First-principles data

| crystal | symmetry | method | S_vib(50 K) [J/(mol K)] | S_vib(100 K) [J/(mol K)] | S_vib(200 K) [J/(mol K)] | S_vib(298 K) [J/(mol K)] | S_vib(600 K) [J/(mol K)] | S_vib(1000 K) [J/(mol K)] | expt. |
|---|---|---|---|---|---|---|---|---|---|
| Bi₂FePdZr₂ | I4̄2d, tetragonal | r2SCAN | 23.4 | 75.6 | 159.0 | 214.8 | 316.8 | 392.4 | - |
| HfMgN₂ | Pnma, orthorhombic | r2SCAN | 4.0 | 15.6 | 43.6 | 69.6 | 128.8 | 177.2 | - |
| Mg₂O₈Rh₃ | C2/m, monoclinic | r2SCAN | 10 | 42 | 130 | 216 | 408 | 566 | - |
| Cu₂FeS₄Si | Pmn2₁, orthorhombic | r2SCAN | 22.4 | 69.6 | 156.8 | 222.4 | 352.0 | 451.2 | - |
| hexagonal B₂V | - | r2SCAN | 0.3 | 3.0 | 15.9 | 30.6 | 69.3 | 103.8 | standard entropy = 30.12 J/(mol K) (298.15 K) |
| Ca(HSeO3)2·H2O | P-1 | r2SCAN | 22 | 73 | 167 | 244 | 414 | 563 | - |
| RbKCd2P2 | P-3m1 | r2SCAN+rVV10 | 40.2 | 102.0 | 187.2 | 242.4 | 344.4 | 420.0 | - |
| NaNb3O8 | Ibam | r2SCAN | 12 | 50 | 143 | 223 | 401 | 546 | - |
| AgO₆PtSr₃ | R3̄c, rhombohedral | r2SCAN | 30 | 90 | 202 | 289 | 464 | 601 | - |
| CaGeIrO₆ | P3̄1c, trigonal | r2SCAN | 9.9 | 36.9 | 100.8 | 159.3 | 290.7 | 398.7 | - |
| epsilon-FeHO₂ | - | r2SCAN+U | 1.2 | 8.4 | 30.8 | 52.0 | 102.0 | 145.2 | Fe2O3(H2O) (goethite, Pnma): standard entropy = 118.8 J/(mol K) (298 K) |
| BH₆Li₂N | R3̄, rhombohedral | r2SCAN | 6 | 24 | 70 | 113 | 214 | 308 | - |